formula & space group & case & method & result \\
\hline
LaAl2Ge2 & P-3m1 & - & r2SCAN meta-GGA & density 5.00 g cm⁻³; energy above the lowest-energy combination of other phases -34 meV atom⁻¹; cohesive energy E$_{c}$ 4.33 eV atom⁻¹; density of states at the Fermi level 0.35 per eV per atom \\
ordered Ga$_{0.4}$Al$_{0.6}$P$_{0.6}$Sb$_{0.4}$ & Imm2, orthorhombic & Ga$_{\mathrm{P}}^{0}$ (next to 4 Al), periodic cell with 30 atoms & r2SCAN meta-GGA & mean radial displacement of the defect's first coordination shell (positive outward) 0.070 Å; maximum host-atom displacement 0.203 Å \\
Ga$_{2}$Sb$_{2}$Te$_{5}$(0001) slab & P-3m1, trigonal & - & r²SCAN+rVV10 & work function φ 4.97 eV \\
hexagonal gallium(II) sulfide (0001)/trigonal InSiTe$_{3}$(0001) stack & - & - & r²SCAN+rVV10 with HSE06 band edges & VBM of the film relative to the substrate -0.611 eV; CBM of the film relative to the substrate 0.794 eV \\